Simulation summary

Calculations on TaTeSe (C2/m) with r²SCAN+D4 yield a Wulff-shape surface energy Σγ_hkl A_hkl/ΣA_hkl of 0.31 J/m2, an area fraction of the dominant facet family in the Wulff shape of 45 %, an equilibrium crystal shape (ECS) flatness of 2.07, an elongation of the equilibrium crystal shape of 1.02, an equilibrium morphology sphericity of 0.82 and an E_f of a 5 nm nanoparticle of -0.591 eV per atom.